Calculated properties

## Gd₇Ni₈AlO₁₆ in P1̄
DFT (r2SCAN) results
unit-cell volume: 481.3 Å³
number of formula units Z: 1

## Ge₂SSe in P2₁/c
rev-vdW-DF2 results
unit-cell volume: 354.5 Å³
number of formula units Z: 4
volume per atom: 22.16 Å³

## SiGe in Pmna
hybrid DFT (HSE06) results
unit-cell volume: 171.4 Å³
number of formula units Z: 4

## CrB-type scandium monosilicide in Cmcm
r2SCAN0 results
unit-cell volume (8 atoms): 143.3 Å³

## GdScO3 in Pnma
DFT (r2SCAN) results
unit-cell volume: 250.2 Å³
number of formula units Z: 4
volume per atom: 12.51 Å³

## MoTaAlC in P6₃mc
BEEF-vdW results
unit-cell volume: 111.6 Å³
number of formula units Z: 2
volume per atom: 13.94 Å³

## ScBiSb₂S₆ in Cm
rev-vdW-DF2 results
unit-cell volume (20 atoms): 463.9 Å³

## Ba₃CuN₂O in P4/mmm
DFT (PBEsol) results
unit-cell volume: 144.3 Å³
number of atoms in the cell: 7
volume per atom: 20.62 Å³